| Crystal | Space group | Method | Result |
|---|---|---|---|
| Ca2GeS4 | Fddd, No. 70 | PET-OMat-S (machine-learned potential) | unit cell volume (56 atoms) 1424 Å³ |
| CaPtSb | Pnma, No. 62 | r2SCAN | unit cell volume (12 atoms) 267.8 Å³ |